Li₂CoFeO₄ (I4̄m2) / r2SCAN / net moment per formula unit 0.00 μB
CaCuN (P4/mmm) / r2SCAN / net moment per formula unit 0.00 μB
Ba16Cu7Hf2Te7O48 (P4/mmm) / r²SCAN+U / net moment per formula unit 0.00 μB
FeNi4Cu2 (C2/m) / OFR2 / net moment per formula unit 4.84 μB
BaAgCuS₂ (P3m1) / r2SCAN / net moment per formula unit 0.00 μB
Co₄SiGe (Pmc2₁) / WC (remark: another spin order may be lower) / net moment per formula unit 1.09 μB
VRh5Zn4 (P4/mmm) / r2SCAN / net moment per formula unit 0.84 μB
K3ReH6 (Fm-3m) / r2SCAN / net moment per formula unit 0.00 μB